Calculated properties

ordered Hg₀.₅Zn₀.₅Te [I4̄2d]
functional: r2SCAN+rVV10, harmonic
upper edge divided by lower edge of the lowest-frequency gap in the r2SCAN phonon spectrum (set to 1 without a gap): 1.15
r2SCAN ZPE: 19.7 meV per atom
vibrational entropy S_vib at 298 K (r2SCAN): 94.4 J/(mol K)